We ran r²SCAN+rVV10 on ScCrN₂ (space group C2/c) and found that its total magnetic moment per formula unit is 0.00 μB.

We ran revPBE on IrCo₂Ni (space group R-3m) (remark: not the ground state) and found that its total magnetic moment per formula unit is 4.72 μB.

We ran r²SCAN+U on Ni₄Mn₅F₁₈ (space group P321) and found that its total magnetic moment per formula unit is 1.00 μB.

When Au5Sn (space group R32) is calculated with r2SCAN, the total magnetic moment per formula unit is 0.00 μB.

We ran r²SCAN+rVV10 on zinc hydroxyphosphate (space group Pnnm) and found that its total magnetic moment per formula unit is 0.00 μB.

We ran r²SCAN+U on GeV₂O₆ (space group P4₂/mnm) and found that its total magnetic moment per formula unit is 0.00 μB.

When diindium triselenide (space group R3m) is calculated with r2SCAN, the total magnetic moment per formula unit is 0.00 μB.

We ran r2SCAN on Cr₃Al₂B₂ (space group Cmmm) and found that its total magnetic moment per formula unit is 0.00 μB.

We ran PBEsol on Pt₅Ni₇ (space group Cm) (remark: another spin order may be lower) and found that its total magnetic moment per formula unit is 5.58 μB.

When Pt₅NiPd₄ (space group P4/mmm) is calculated with TASK (remark: another spin order may be lower), the total magnetic moment per formula unit is 4.48 μB.

When LaHSe (space group P63/mmc) is calculated with PBE, the total magnetic moment per formula unit is 0.00 μB.

We ran PBEsol on L12 PtFe₃ and found that its total magnetic moment per formula unit is 8.11 μB.

When Cu₂HfSn (space group P6₃/mmc) is calculated with r2SCAN, the total magnetic moment per formula unit is 0.00 μB.

When Mn₃CoSn₈ (space group P422) is calculated with BEEF-vdW (remark: another spin order may be lower), the total magnetic moment per formula unit is 2.43 μB.

When SrLaFeGeO₆ (space group Cm) is calculated with r²SCAN+U, the total magnetic moment per formula unit is 0.00 μB.

We ran r2SCAN on PbThV₂O₈ (space group I-4) and found that its total magnetic moment per formula unit is 0.00 μB.

When Fe₂PuI₈ (space group C2/m) is calculated with r²SCAN+U+rVV10, the total magnetic moment per formula unit is 0.00 μB.

We ran r2SCAN on CoGa3 (space group P42/mnm) and found that its total magnetic moment per formula unit is 0.00 μB.

We ran r2SCAN on Ta5Si3B (space group P63/mcm) and found that its total magnetic moment per formula unit is 0.00 μB.

When kamiokite (Fe₂Mo₃O₈) is calculated with B3LYP (remark: in its own antiferromagnetic order), the total magnetic moment per formula unit is 0.00 μB.

We ran r2SCAN on Co9Pd (space group Amm2) and found that its total magnetic moment per formula unit is 16.53 μB.

We ran r2SCAN on Hf₆Pt₁₆Si₇ (space group Fm-3m) and found that its total magnetic moment per formula unit is 0.00 μB.

We ran r2SCAN on PrMgGa (space group P-62m) (remark: 4f moments left out) and found that its total magnetic moment per formula unit is 0.00 μB.

When copper metasilicate (space group Pmma) is calculated with r²SCAN+U+rVV10, the total magnetic moment per formula unit is 0.00 μB.

When C₁₇H₁₃ClCuN₂O₆ (space group P-1) is calculated with r²SCAN+rVV10, the total magnetic moment per formula unit is 1.00 μB.

We ran r2SCAN on Pd₆Se (space group Pnma) and found that its total magnetic moment per formula unit is 0.00 μB.

We ran PBEsol on NaY₃Bi₂Te₂ (space group R-3m) and found that its total magnetic moment per formula unit is 0.00 μB.

When CaRu₂As₂ (space group I4/mmm) is calculated with r²SCAN+rVV10, the total magnetic moment per formula unit is 0.00 μB.

When CaMn4Fe3O12 (space group Im-3) is calculated with r2SCAN, the total magnetic moment per formula unit is 0.00 μB.

When Sc₄GeTe₄ (space group C2/m) is calculated with r²SCAN+rVV10, the total magnetic moment per formula unit is 0.00 μB.

When Sn5Sb6 (space group R-3m) is calculated with PBEsol, the total magnetic moment per formula unit is 0.00 μB.

We ran PBEsol on Fe₃Cu (space group Pm-3m) and found that its total magnetic moment per formula unit is 6.07 μB.